Calculated properties

* CaYAlO₄ (I4mm), holes: r²SCAN + spin-orbit coupling (S²σ/τ)_max at T = 300 K 9.9 ×10¹⁰ W/(m K² s), (S²σ/τ)_max at T = 600 K 26 ×10¹⁰ W/(m K² s), (S²σ/τ)_max at T = 900 K 48 ×10¹⁰ W/(m K² s)
* YScO₃ (Ibca), electrons as charge carriers: r²SCAN + spin-orbit coupling (S²σ/τ)_max at T = 300 K 3.5 ×10¹⁰ W/(m K² s), (S²σ/τ)_max at T = 600 K 9.3 ×10¹⁰ W/(m K² s), (S²σ/τ)_max at T = 900 K 14 ×10¹⁰ W/(m K² s)
* alpha-PbAlO(BO₃), electrons as charge carriers: HSE06 + spin-orbit coupling (S²σ/τ)_max at T = 300 K 16 ×10¹⁰ W/(m K² s), (S²σ/τ)_max at T = 600 K 30 ×10¹⁰ W/(m K² s), (S²σ/τ)_max at T = 900 K 41 ×10¹⁰ W/(m K² s)
* Ba₃Cu₂Sc₂O₅S₂ (I4/mmm), electrons as charge carriers: r²SCAN + spin-orbit coupling (S²σ/τ)_max at T = 300 K 3.4 ×10¹⁰ W/(m K² s), (S²σ/τ)_max at T = 600 K 7.5 ×10¹⁰ W/(m K² s), (S²σ/τ)_max at T = 900 K 17 ×10¹⁰ W/(m K² s)
* AgAlS₂ (P3m1), holes: r²SCAN + spin-orbit coupling (S²σ/τ)_max at T = 300 K 28 ×10¹⁰ W/(m K² s), (S²σ/τ)_max at T = 600 K 69 ×10¹⁰ W/(m K² s), (S²σ/τ)_max at T = 900 K 110 ×10¹⁰ W/(m K² s)
* InP5 (Pmc21), holes: r²SCAN + spin-orbit coupling (remark: The undoped crystal's own electrons and holes change the coefficient by 10 μV/K or more up to 10¹⁸ per cm³ at 600 K and up to 10¹⁹ at 900 K, and the second set's often at heavier doping and lower temperature too. Those values hang on the gap, and on giving electrons and holes the same relaxation time. r2SCAN usually makes a gap too narrow. HSE06 gives these bands a gap of 0.90 eV) (S²σ/τ)_max at T = 300 K 14 ×10¹⁰ W/(m K² s), (S²σ/τ)_max at T = 600 K 29 ×10¹⁰ W/(m K² s), (S²σ/τ)_max at T = 900 K 42 ×10¹⁰ W/(m K² s)
* SbSe₂ (C2/m), electrons as charge carriers: HSE06 + spin-orbit coupling (S²σ/τ)_max at T = 300 K 9.8 ×10¹⁰ W/(m K² s), (S²σ/τ)_max at T = 600 K 27 ×10¹⁰ W/(m K² s), (S²σ/τ)_max at T = 900 K 45 ×10¹⁰ W/(m K² s)
* CuAu-type InGaAs₂, holes: r²SCAN + spin-orbit coupling (remark: The undoped crystal's own electrons and holes change the coefficient by 10 μV/K or more up to 10¹⁸ per cm³ at 600 K and up to 10¹⁹ at 900 K, and the second set's often at heavier doping and lower temperature too. Those values, of which some even have their sign reversed, hang on the gap, and on giving electrons and holes the same relaxation time. r2SCAN usually makes a gap too narrow. HSE06 gives these bands a gap of 0.59 eV) (S²σ/τ)_max at T = 300 K 7.3 ×10¹⁰ W/(m K² s), (S²σ/τ)_max at T = 600 K 27 ×10¹⁰ W/(m K² s), (S²σ/τ)_max at T = 900 K 54 ×10¹⁰ W/(m K² s)
* Al₂SbAs (I4̄2d), holes: HSE06 + spin-orbit coupling (S²σ/τ)_max at T = 300 K 7.2 ×10¹⁰ W/(m K² s), (S²σ/τ)_max at T = 600 K 26 ×10¹⁰ W/(m K² s), (S²σ/τ)_max at T = 900 K 50 ×10¹⁰ W/(m K² s)
* rock-salt LaN (Fm-3m), electrons: r²SCAN + spin-orbit coupling (remark: The undoped crystal's own electrons and holes change the coefficient by 10 μV/K or more up to 10¹⁹ per cm³ at 300 K, up to 10²⁰ at 600 K and up to 10²⁰ at 900 K, and the second set's often at heavier doping and lower temperature too. Those values hang on the gap, and on giving electrons and holes the same relaxation time. r2SCAN usually makes a gap too narrow. HSE06 gives these bands a gap of 0.65 eV) (S²σ/τ)_max at T = 300 K 8.8 ×10¹⁰ W/(m K² s), (S²σ/τ)_max at T = 600 K 24 ×10¹⁰ W/(m K² s), (S²σ/τ)_max at T = 900 K 43 ×10¹⁰ W/(m K² s)
* BaAg₂SnSe₄ (I222), electrons as charge carriers: r²SCAN + spin-orbit coupling (remark: The undoped crystal's own electrons and holes change the coefficient by 10 μV/K or more up to 10¹⁸ per cm³ at 600 K and up to 10¹⁹ at 900 K, and the second set's often at heavier doping and lower temperature too. Those values hang on the gap, and on giving electrons and holes the same relaxation time. r2SCAN usually makes a gap too narrow. HSE06 gives these bands a gap of 0.88 eV) max. power factor/τ (Seebeck magnitude ≥ 100 μV/K, T = 300 K) 2.3 ×10¹⁰ W/(m K² s), max. power factor/τ (Seebeck magnitude ≥ 100 μV/K, T = 600 K) 11 ×10¹⁰ W/(m K² s)
* Cd2TeS (I-42d), holes: r²SCAN + spin-orbit coupling (S²σ/τ)_max at T = 300 K 6.4 ×10¹⁰ W/(m K² s), (S²σ/τ)_max at T = 600 K 19 ×10¹⁰ W/(m K² s), (S²σ/τ)_max at T = 900 K 33 ×10¹⁰ W/(m K² s)